First-principles data

We ran r2SCAN meta-GGA on Ti₄FeCu₃ [P4/mmm, tetragonal] (remark: doubtful; another spin order may be lower) and found that its magnetic moment is 2.20 μB/formula unit.
We ran r2SCAN+rVV10 on Au₂RuSe₃ [P2₁, monoclinic] and found that its total magnetic moment per formula unit is 0.00 μB.
We ran r2SCAN+U on Ba₈Mn₈O₂₃ [Amm2, orthorhombic] and found that its total magnetic moment per formula unit is 0.00 μB.
We ran r2SCAN meta-GGA on RbCoS2 [Cmcm] and found that its net moment is 0.00 μB/formula unit.